{"formula": "BaCu2S2", "sg": "P-3m1", "xc": "r²SCAN, quasi-harmonic to first order, at constant pressure, with the electrons' part, if any", "heat capacity at constant pressure at room temperature (r2SCAN) [J/(mol K)]": 125.5}
{"formula": "monoclinic Eu2SiO4", "xc": "r²SCAN, quasi-harmonic to first order, at constant pressure, with the electrons' part, if any", "heat capacity at constant pressure at room temperature (r2SCAN) [J/(mol K)]": 134.4}